First-principles data

formula, space group, theory, frequency of the lowest Γ-point optical mode (negative values denote imaginary frequencies) [1/cm]
Al2AuZr, "P4/mmm, #123", DFT-PBEsol, 88.30